{"compound": "Li2RbSbI6", "space_group": "R-3, no. 148", "method": "r2SCAN+rVV10", "hull distance [meV per atom]": 33, "energy of cohesion [eV/atom]": 2.58, "ρ_calc [g/cm3]": 3.95, "DFT+SOC formation energy [eV/atom]": -1.002}
{"compound": "Cu2IrY6", "space_group": "Immm, no. 71", "method": "r2SCAN", "imaginary part of the dielectric constant due to interband transitions at 0.5 eV": 58, "imaginary part of the dielectric constant due to interband transitions at 0.75 eV": 40, "imaginary part of the dielectric constant due to interband transitions at 1 eV": 29, "imaginary part of the dielectric constant due to interband transitions at 1.25 eV": 26, "imaginary part of the dielectric constant due to interband transitions at 1.5 eV": 25, "imaginary part of the dielectric constant due to interband transitions at 2 eV": 22}
{"compound": "IrFe3Y2", "space_group": "P63/mmc, no. 194", "method": "r2SCAN", "spectral reflectance R(λ) at 450 nm [%]": 52, "spectral reflectance R(λ) at 550 nm [%]": 50, "spectral reflectance R(λ) at 633 nm [%]": 57, "spectral reflectance R(λ) at 650 nm [%]": 58}
{"compound": "Ir2MoIn", "space_group": "P4/mmm", "method": "r2SCAN", "reflectance dip wavelength [nm]": 410, "reflectivity at the dip [%]": 49}
{"compound": "Ba6Na2Si4O15", "space_group": "P21/c, no. 14", "method": "r2SCAN", "elastic constant C46 [GPa]": 3.7}
{"compound": "Pd12Sc3Sb", "space_group": "P4/mmm, no. 123", "method": "r2SCAN", "antimony electric field gradient (Vzz) [×10²¹ V/m²]": 2.46, "electric field gradient asymmetry η at the antimony nucleus": 0.00, "abs(CQ) for Sb [MHz]": 32.3, "frequency of the uppermost Sb NQR line [MHz]": 9.69}
{"compound": "(11-20) CuNi3Ca2Si2 surface", "space_group": "P3m1, no. 156", "system": "4.0 Å slab", "method": "r2SCAN", "mean density of states in a window of roughly ±0.2 eV centred on EF [states/eV per atom]": 0.663}
{"compound": "KAgO", "space_group": "I4/mmm", "system": "Sr on Ag's site", "method": "DD-RSH-CAM", "remark": "further charges may be stable", "trap level Et − Ev (+1/0) [eV]": 3.51, "trap depth Ec − Et (+1/0) [eV]": 0.74}
{"compound": "Ga2Ni4Ge5", "space_group": "R3m, no. 160", "method": "r2SCAN", "heat of formation [eV/atom]": -0.2}
{"compound": "double perovskite TaInCa2O6", "method": "r2SCAN", "elastic constant C11 [GPa]": 261, "elastic constant C12 [GPa]": 121, "elastic constant C13 [GPa]": 101, "elastic constant C22 [GPa]": 298, "elastic constant C23 [GPa]": 105, "elastic constant C33 [GPa]": 273}
{"compound": "ordered SrGa0.5Al0.5", "space_group": "P21/m, no. 11", "method": "r2SCAN", "elastic constant C11 [GPa]": 45.0, "elastic constant C12 [GPa]": 17.3, "elastic constant C13 [GPa]": 20.2, "elastic constant C22 [GPa]": 83.1, "elastic constant C23 [GPa]": 13.6, "elastic constant C33 [GPa]": 53.4}
{"compound": "Bi7La2O14", "space_group": "P1, no. 1", "method": "r2SCAN shifted to the HSE06 gap", "refractive index extrapolated to infinite wavelength": 2.35, "ion-clamped dielectric constant": 5.53, "optical constant n at 589 nm": 2.17, "Δn (long-wavelength limit)": 0.291, "Δn at 589 nm": 0.378, "direct optical absorption onset E_onset at 1 μm⁻¹ [eV]": 1.26}
{"compound": "Zn2Rh2CoFeTa2", "space_group": "P-4m2, no. 115", "method": "r2SCAN", "ρλ along the worst axis [×10⁻¹⁶ Ω m²]": 17.3, "degree of spin polarization of the current [%]": -2}
{"compound": "SbAsS3", "space_group": "Pnma, no. 62", "method": "HSE06+SOC", "intrinsic Seebeck coefficient at 900 K with DOS scattering [uV/K]": -896}
{"compound": "Hg2MgS3", "space_group": "Immm, no. 71", "method": "r2SCAN", "wavenumber of the lowest-lying optical phonon at the Brillouin zone centre (negative if imaginary) [cm-1]": 31.01}
{"compound": "ordered ZnGe0.5Si0.5As2", "space_group": "P1, no. 1", "method": "PET-OMat-S (machine-learned potential)", "bulk modulus B [GPa]": 59}
{"compound": "C6H4N6O8Pb3", "space_group": "C2/c, no. 15", "method": "r2SCAN+rVV10", "me* [m₀]": 1.40}
{"compound": "Sc6NiBr10", "space_group": "P-1, no. 2", "method": "r2SCAN+rVV10", "nickel electric field gradient (Vzz) [×10²¹ V/m²]": -1.09, "electric field gradient asymmetry η at the nickel nucleus": 0.64, "abs(CQ) for Ni [MHz]": 4.26, "frequency of the uppermost Ni NQR line [MHz]": 2.27}
{"compound": "ordered Sr0.5Ca0.5H2", "space_group": "Pnma, no. 62", "method": "r2SCAN+SOC", "magnitude of the valence-band spin splitting [meV]": 0.00, "valence-band spin-splitting strength αv [eV Å]": 0.00, "conduction-band spin splitting Δc [meV]": 0.00, "spin-splitting parameter α of the conduction band [eV Å]": 0.00}
{"compound": "Au4La3Ca", "space_group": "I4/mmm, no. 139", "method": "r2SCAN", "real part of the relative permittivity at 633 nm": -8.4, "dielectric loss factor ε″ at 633 nm wavelength": 15}
{"compound": "non-crystalline 65.8SiO2-27.5Ta2O5-6.7Y2O3 (mol%)", "method": "a learned potential", "volumetric mass density [g/cm3]": 4.506, "total atom concentration [atoms/nm³]": 65.193, "mean coordination of the cations": 4.785}
{"compound": "CsB2F8", "space_group": "C2/m, no. 12", "method": "r2SCAN", "μ_0M_s [T]": 0.064}
{"compound": "EuCs2At4", "space_group": "I4/mmm, no. 139", "method": "r2SCAN+rVV10", "occupation n_6p per At atom": 5.5, "DOS-weighted average of E − E_VBM over occupied At 6p states [eV]": -3.22}
{"compound": "Zr3C2Sb", "space_group": "P63/mmc, no. 194", "method": "r2SCAN", "CIE L*": 77, "CIE 1976 a* coordinate": 6, "CIELAB b* (+ yellow, − blue)": 9, "CIELAB chroma": 11}